At the r2SCAN+rVV10 level, AgBaS₂SeY (space group Cmcm, No. 63) shows an average Bader volume of Ag of 19.3 Å^3, an average Bader volume of Ba of 26.5 Å^3, an average Bader volume of Y of 14.7 Å^3, an average Bader volume of Se of 29.5 Å^3 and an average Bader volume of S of 30.6 Å^3.

According to DFT (r2SCAN), AgAl₂AuO₄ (space group P6̄m2, No. 187) (remark: signs depend on the cell's orientation) has an e22 component of the piezoelectric stress tensor of -0.04 C m⁻².

According to DFT (r2SCAN), MgAlO(PO4) (space group P21/c) has a position of the strongest infrared absorption band of 1107 cm^-1, an absolute infrared intensity of the most intense band of 797 km/mol, a total IR intensity of 5227 km/mol and a highest longitudinal-optic (LO) polar mode frequency of 1221 cm^-1.

At the DFT (r2SCAN) level, Ba3Mg3In8 (space group Immm) shows a plasma energy ħω_p along a of 3.1 eV, a plasma frequency along the b axis of 2.5 eV and a plasma energy along the c axis of 3.6 eV.

According to HSE06 with spin–orbit coupling, electrons in HgMg₂Se₃ (space group Cc, No. 9) has a peak τ-scaled power factor σS²/τ at 300 K of 1.7 ×10¹⁰ W/(m K² s), a peak τ-scaled power factor σS²/τ at 600 K of 4.6 ×10¹⁰ W/(m K² s) and a peak τ-scaled power factor σS²/τ at 900 K of 8.2 ×10¹⁰ W/(m K² s).

At the DFT (r2SCAN) level, F₆O₉Si₂TiY₄ (space group Cmcm, No. 63) shows an energy separation ΔE to the next valence band of 0.09 eV.

According to DFT-PBEsol, CsKSe (space group F4̄3m, No. 216) has a me* of 0.33 m₀.

According to DFT (r2SCAN), Fe₁₃La₆Sn (space group I4/mcm, No. 140) has a Sn 5s PDOS per atom integrated over occupied states of 1.4, an occupied Sn 5s band center relative to the Fermi level of -7.15 eV, a Sn 5p PDOS per atom integrated over occupied states of 3.0 and an occupied Sn 5p band center relative to the Fermi level of -1.76 eV.